Simulation summary

[r²SCAN] Co3K2S4 (Fmmm): energy above the convex hull = 28 meV per atom, cohesive energy per atom = 3.89 eV/atom, density ρ = 3.45 g cm⁻³